DFT results

| compound | symmetry | functional | remark | net magnetic moment [μB/formula unit] |
|---|---|---|---|---|
| CrAl | Cmcm | PBEsol | another spin order may be lower | 0.62 |
| Ni4CdB4 | Immm | r2SCAN | - | 0.00 |
| Fe2PtPdSiGe | P4mm | PBEsol | another spin order may be lower | 3.61 |
| Cu2GeSb2S6 | Cm | optB86b-vdW | - | 0.00 |
| CuHf3V8O24 | P-1 | HSE06 | - | 3.00 |
| GePN3 | Pna21 | r2SCAN+rVV10 | - | 0.00 |
| Na4Li2NiO4 | P21/m | r2SCAN | another spin order may be lower | 2.00 |
| MnUF6 | Fm-3m | r2SCAN+U | - | 7.00 |